Calculated properties

- tetragonal La2Ir3AuGe4 (P-4m2): DFT-r2SCAN volume of the conventional unit cell (Z = 1) 192.9 Å³, volume per atom 19.29 Å³
- PrFe4P12 (Im-3): HSE06+D3 unit cell volume (Z = 2) 447.8 Å³
- rhombohedral Ga7NSb6 (R3m): DFT-PBEsol unit-cell volume (hexagonal axes, 42 atoms) 1097 Å³, volume per atom 26.13 Å³
- trigonal Pb6IrO (P-31m): DFT-HSE06 unit-cell volume (8 atoms) 212.1 Å³
- trigonal YSc4InN6 (P3m1): DFT-PBEsol unit cell volume 142.7 Å³, number of formula units Z 1, volume per atom 11.89 Å³
- orthorhombic RbB4CN3 (Amm2): r2SCAN+rVV10 unit-cell volume 254.2 Å³, number of atoms in the cell 18
- cubic Ta3Ti (Fm-3m): DFT (LDA) unit cell volume 269.3 Å³, number of formula units Z 4
- orthorhombic Cs3NaTe2 (Ibam): r2SCAN+rVV10 volume of the unit cell 1133 Å³, number of atoms in the cell 24
- tetragonal TaVP2O10 (P4mm): DFT-r2SCAN unit-cell volume 162.4 Å³, number of formula units Z 1
- tetragonal europium disilicide (I41/amd): DFT-r2SCAN unit cell volume 248.8 Å³, number of atoms in the cell 12
- orthorhombic BaZn2O3 (Cmc21): DFT-r2SCAN unit-cell volume (24 atoms) 358.3 Å³
- monoclinic C10H8O8Zn (C2/c): r2SCAN+rVV10 volume of the conventional unit cell (108 atoms) 1021 Å³